Crystal, Symmetry, Theory, Electron mean free path λ at room temperature (r2SCAN) [nm]
SrZn2Si2, I4/mmm, "phonons alone in r2SCAN, at 300 K", 11.8